First-principles data

| formula | space group | theory | remark | result |
|---|---|---|---|---|
| monoclinic Nb₉MoO₂₅ | C2 | r²SCAN+U | - | elastic tensor component C46 0.1 GPa |
| monoclinic Sr₂VF₇ | P2₁/c | r²SCAN+U | - | elastic tensor component C46 1.9 GPa |
| monoclinic Zr(H₂PO₄)(PO₄)·2H₂O | P2₁ | r²SCAN+rVV10 | - | elastic tensor component C46 3.0 GPa |
| monoclinic strontium pernitride | C2/c | r²SCAN | - | elastic tensor component C44 61.4 GPa; elastic tensor component C55 43.8 GPa; elastic tensor component C66 45.0 GPa; elastic tensor component C15 -19.0 GPa; elastic tensor component C25 22.7 GPa; elastic tensor component C35 0.8 GPa |
| La5Pt2O12 | C2/m | r²SCAN | - | elastic tensor component C11 244 GPa; elastic tensor component C12 95.4 GPa; elastic tensor component C13 103 GPa; elastic tensor component C22 247 GPa; elastic tensor component C23 87.4 GPa; elastic tensor component C33 185 GPa |
| Ge7Si9 | P1 | r²SCAN | - | elastic tensor component C11 179 GPa; elastic tensor component C12 25.4 GPa; elastic tensor component C13 53.6 GPa; elastic tensor component C22 179 GPa; elastic tensor component C23 53.6 GPa; elastic tensor component C33 150 GPa |
| orthorhombic ScTe₃ | Cmcm | r²SCAN+rVV10 | - | elastic tensor component C11 102 GPa; elastic tensor component C12 11.9 GPa; elastic tensor component C13 79.9 GPa; elastic tensor component C22 61.1 GPa; elastic tensor component C23 10.5 GPa; elastic tensor component C33 107 GPa |
| orthorhombic lithium copper vanadate | - | r²SCAN | - | elastic tensor component C44 57.1 GPa; elastic tensor component C55 45.2 GPa; elastic tensor component C66 59.0 GPa |
| orthorhombic Sr₃LaIn₂ | Pmc2₁ | r²SCAN | - | elastic tensor component C11 48.8 GPa; elastic tensor component C12 16.0 GPa; elastic tensor component C13 20.7 GPa; elastic tensor component C22 52.7 GPa; elastic tensor component C23 14.0 GPa; elastic tensor component C33 31.1 GPa |
| Y7Ga2Te2 | Imm2 | r²SCAN | - | elastic tensor component C44 28.9 GPa; elastic tensor component C55 45.2 GPa; elastic tensor component C66 49.7 GPa |
| tetragonal CrSnAsO₆ | P4₂nm | r²SCAN+U and HSE06 | - | elastic tensor component C11 296 GPa; elastic tensor component C12 193 GPa; elastic tensor component C13 149 GPa; elastic tensor component C33 501 GPa; elastic tensor component C44 121 GPa; elastic tensor component C66 230 GPa |
| monoclinic ZnB₂S₄O₁₆ | P2₁/c | r²SCAN | - | elastic tensor component C44 31.2 GPa; elastic tensor component C55 49.2 GPa; elastic tensor component C66 37.3 GPa; elastic tensor component C15 29.0 GPa; elastic tensor component C25 22.6 GPa; elastic tensor component C35 19.1 GPa |
| monoclinic C₄H₁₀N₂O₁₀Zn | C2/c | r²SCAN+rVV10 | - | elastic tensor component C11 46.3 GPa; elastic tensor component C12 28.9 GPa; elastic tensor component C13 22.8 GPa; elastic tensor component C22 31.6 GPa; elastic tensor component C23 30.8 GPa; elastic tensor component C33 41.7 GPa |
| CuGa2 | I4/mcm | r²SCAN | - | elastic tensor component C11 162 GPa; elastic tensor component C12 71.8 GPa; elastic tensor component C13 65.5 GPa; elastic tensor component C33 160 GPa; elastic tensor component C44 22.2 GPa; elastic tensor component C66 37.9 GPa |
| tetragonal Y₂Ni₄Ga₃Si | P4̄m2 | r²SCAN | - | elastic tensor component C11 196 GPa; elastic tensor component C12 67.2 GPa; elastic tensor component C13 114 GPa; elastic tensor component C33 165 GPa; elastic tensor component C44 58.0 GPa; elastic tensor component C66 41.5 GPa |
| beta-lanthanum scandium borate | R32 | r²SCAN | - | elastic tensor component C11 296 GPa; elastic tensor component C12 161 GPa; elastic tensor component C13 107 GPa; elastic tensor component C33 181 GPa; elastic tensor component C44 45.0 GPa; elastic tensor component C14 34.1 GPa |
| orthorhombic ScAl₅ | Cmmm | r²SCAN | - | elastic tensor component C11 153 GPa; elastic tensor component C12 58.9 GPa; elastic tensor component C13 62.2 GPa; elastic tensor component C22 140 GPa; elastic tensor component C23 72.3 GPa; elastic tensor component C33 138 GPa |
| CsC4O3N2H4I | P-1 | r²SCAN | - | elastic tensor component C24 1.0 GPa; elastic tensor component C25 0.2 GPa; elastic tensor component C26 3.1 GPa; elastic tensor component C34 1.1 GPa; elastic tensor component C35 0.7 GPa; elastic tensor component C36 1.6 GPa |
| Na2MgSi5O12 | P2/c | r²SCAN | - | elastic tensor component C46 -10.2 GPa |
| wurtzite lithium bromide | - | r²SCAN | - | elastic tensor component C11 30.9 GPa; elastic tensor component C12 17.2 GPa; elastic tensor component C13 15.2 GPa; elastic tensor component C33 32.5 GPa; elastic tensor component C44 6.9 GPa |
| Cu2Sb-type MnFeAs | - | r²SCAN | - | elastic tensor component C11 144 GPa; elastic tensor component C12 77.7 GPa; elastic tensor component C13 54.4 GPa; elastic tensor component C33 217 GPa; elastic tensor component C44 46.8 GPa; elastic tensor component C66 72.3 GPa |
| tetragonal K₆Co₂O₅ | P4₂/mnm | r²SCAN+U | elastically unstable | elastic tensor component C11 55.2 GPa; elastic tensor component C12 30.4 GPa; elastic tensor component C13 28.9 GPa; elastic tensor component C33 91.8 GPa; elastic tensor component C44 -2.2 GPa; elastic tensor component C66 24.2 GPa |
| TiFeCoSi | F-43m | r²SCAN | - | elastic tensor component C11 360 GPa; elastic tensor component C12 135 GPa; elastic tensor component C44 139 GPa |
| Ba2SiN2 | Cmce | r²SCAN | - | elastic tensor component C11 80.7 GPa; elastic tensor component C12 38.8 GPa; elastic tensor component C13 13.9 GPa; elastic tensor component C22 117 GPa; elastic tensor component C23 52.4 GPa; elastic tensor component C33 96.2 GPa |